Computed values

cubic MnAuSb in F-43m; r2SCAN; states at Fermi level with spin-orbit coupling 0.06 per eV per atom
tetragonal MgZrMo in P4/nmm; r2SCAN; field gradient Vzz (Mg) 0.22 ×10²¹ V/m²; field gradient's asymmetry (Mg) 0.00; quadrupole coupling size (Mg) 1.03 MHz; highest NQR line (Mg) 0.310 MHz; field gradient Vzz (Zr) 0.42 ×10²¹ V/m²; field gradient's asymmetry (Zr) 0.00
Sr6Bi2SbP in P21/c; r2SCAN+rVV10; mean Bader charge (Sr) 1.39 e; mean Bader charge (Bi) -2.06 e; mean Bader charge (Sb) -2.08 e; mean Bader charge (P) -2.14 e
Ca3Ga2Ge4O14 in C2; r2SCAN; field gradient Vzz (Ga) -8.11 ×10²¹ V/m²; field gradient's asymmetry (Ga) 0.48; quadrupole coupling size (Ga) 33.5 MHz; highest NQR line (Ga) 17.4 MHz
Ti4NO in I41md; PBEsol; energy of formation -1.7 eV per atom
tetragonal FeRh2Zn in P4/mmm; r2SCAN (remark: metallic, and in good metals electrons carry most of the heat); bulk over shear modulus 2.17; longitudinal sound speed 5.74 km/s; transverse sound speed 3.07 km/s; mean sound speed 3.43 km/s; Debye temperature 431 K; minimum lattice thermal conductivity 1.2 W/(m K)
hexagonal MoN2 in P-6m2; r2SCAN; density 7.26 g/cm³; energy above competing phases 41 meV/atom; cohesive energy 5.47 eV/atom
Ba2GaSbO6 in Fm-3m; r2SCAN (remark: without LO-TO splitting); top optical phonon 720 cm⁻¹
Pb2ZrTiO6 in R3m, La on Pb's site, site 3a at 0 0 0.5; DD-RSH-CAM (remark: further charges may be stable); zero phonon line (hole capture at charge 0) 3.12 eV; relaxation energy (hole capture at charge 0) 0.81 eV; mean phonon energy (hole capture at charge 0) 82 meV; lower bound on the Huang Rhys factor (hole capture at charge 0) 9.8; classical barrier to nonradiative capture (hole capture at charge 0) 1.66 eV; emission peak if radiative (hole capture at charge 0) 2.31 eV
SrFe3O(PO4)3 in P21/m, at 600 K; r2SCAN+U; lattice thermal conductivity within one 100 nm grain (a) 1.1 W/(m K); lattice thermal conductivity within one 100 nm grain (b) 2.0 W/(m K); lattice thermal conductivity within one 100 nm grain (c) 1.1 W/(m K)
trigonal K3Na2ZnF9 in P-3m1; r2SCAN; states at the Fermi level per eV per atom of its element (Zn 3d) 1.63; states at the Fermi level per eV per atom of its element (F 2p) 1.14
orthorhombic Mn6Rh5Pt in Immm; r2SCAN; energy of formation -0.5 eV per atom